Calculated properties

With r²SCAN, we obtain for Y2Rh6B (Fm-3m) an average Y Bader charge of 1.70 e, an average Rh Bader charge of -0.58 e and an average B Bader charge of 0.08 e.
With r²SCAN, we obtain for MnIrP (Pnma) an average Mn Bader charge of 0.98 e, an average Ir Bader charge of -0.63 e and an average P Bader charge of -0.35 e.
Calculations on Fe2CoGaC (C2/m) with r²SCAN yield an average Fe Bader charge of 0.52 e, an average Co Bader charge of 0.24 e, an average Ga Bader charge of 0.07 e and an average C Bader charge of -1.35 e.
With r2SCAN+rVV10, we obtain for Rb6Sn5I6F10 (C2/m) an average Rb Bader charge of 0.88 e, an average Sn Bader charge of 1.36 e, an average I Bader charge of -0.66 e and an average F Bader charge of -0.81 e.
With r²SCAN, we obtain for Rb2CaH2F2 (I4/mmm) an average Rb Bader charge of 0.86 e, an average Ca Bader charge of 1.54 e, an average H Bader charge of -0.75 e and an average F Bader charge of -0.88 e.
With r²SCAN, we obtain for CaPdAgGe2 (I-4m2) an average Ca Bader charge of 1.44 e, an average Pd Bader charge of -0.58 e, an average Ag Bader charge of -0.28 e and an average Ge Bader charge of -0.29 e.
Calculations on Mg14ZrAl (Amm2) with r²SCAN yield an average Zr Bader charge of -3.62 e and an average Al Bader charge of -2.94 e.
Calculations on KMn(CN)3 (P21/c) with r²SCAN yield an average K Bader charge of 0.90 e, an average Mn Bader charge of 1.45 e, an average C Bader charge of 0.77 e and an average N Bader charge of -1.55 e.
Calculations on LaPtGa (P6_3/mmc) with r²SCAN yield an average La Bader charge of 1.59 e, an average Pt Bader charge of -1.58 e and an average Ga Bader charge of 0.00 e.
With r2SCAN+U, we obtain for NaCeCl4 (P-1) an average Na Bader charge of 0.90 e, an average Ce Bader charge of 2.11 e and an average Cl Bader charge of -0.75 e.
Calculations on brownmillerite Sr2Co2O5 (Ima2) with r2SCAN+U yield an average Sr Bader charge of 1.61 e, an average Co Bader charge of 1.53 e and an average O Bader charge of -1.26 e.
Calculations on FrZnCrF6 (Imma) with r2SCAN+U yield an average Fr Bader charge of 0.96 e, an average Zn Bader charge of 1.54 e, an average Cr Bader charge of 2.07 e and an average F Bader charge of -0.76 e.
With r²SCAN, we obtain for BaTeO4 (barium tellurate) (P2_1/c) an average Ba Bader charge of 1.68 e, an average Te Bader charge of 3.37 e and an average O Bader charge of -1.26 e.
Calculations on CaYB12 (Fm-3m) with r²SCAN yield an average Ca Bader charge of 1.54 e, an average Y Bader charge of 1.98 e and an average B Bader charge of -0.29 e.
With r²SCAN, we obtain for Ba4Zn3Ga (Pmm2) an average Ba Bader charge of 1.00 e, an average Zn Bader charge of -0.94 e and an average Ga Bader charge of -1.15 e.
Calculations on Hg3(SO4)2(OH)2·H2O (C2/c) with r2SCAN+rVV10 yield an average Hg Bader charge of 1.21 e, an average H Bader charge of 0.64 e, an average S Bader charge of 4.03 e and an average O Bader charge of -1.30 e.